r2SCAN meta-GGA predicts that CuPt12Sn3 (#123) has a number of 5d electrons per platinum atom in filled states of 9.0, a platinum 5d band centre (filled states only, Fermi level at zero) of -3.34 eV, a number of 3d electrons per copper atom in filled states of 9.8, a copper 3d band centre (filled states only, Fermi level at zero) of -1.92 eV, a number of 5s electrons per tin atom in filled states of 1.4 and a tin 5s band centre (filled states only, Fermi level at zero) of -8.08 eV.
r2SCAN with spin–orbit coupling gives silver phosphate (Ag3PO4) (#31) (remark: The undoped crystal's own electrons and holes change the coefficient by 10 μV/K or more up to 10¹⁹ per cm³ at 600 K and up to 10²⁰ at 900 K, and the second set's often at heavier doping and lower temperature too. Those values, of which some even have their sign reversed, hang on the gap, and on giving electrons and holes the same relaxation time. r2SCAN usually makes a gap too narrow. HSE06 gives these bands a gap of 1.85 eV) a σ/τ (undoped, 600 K) of 0.021 ×10¹⁸ per Ω m s and a σ/τ (undoped, 900 K) of 0.30 ×10¹⁸ per Ω m s.